{"formula": "iridium telluride Ir3Te4", "sg": "R-3m", "xc": "r²SCAN+rVV10", "unit cell volume (hexagonal axes) [Å³]": 484.1, "number of formula units Z": 3}
{"formula": "CsLiMgSn intermetallic", "sg": "Pmn21", "xc": "r²SCAN", "cell volume V [Å³]": 283.7, "number of atoms in the cell": 8, "volume per atom [Å³]": 35.46}
{"formula": "rock-salt CaSe", "sg": "Fm-3m", "xc": "r²SCAN+rVV10", "unit cell volume (Z = 4) [Å³]": 206.2, "volume per atom [Å³]": 25.78}
{"formula": "RbNa2Au3Bi2", "sg": "R-3m", "xc": "r²SCAN+rVV10", "unit cell volume (hexagonal axes, Z = 3) [Å³]": 658.6}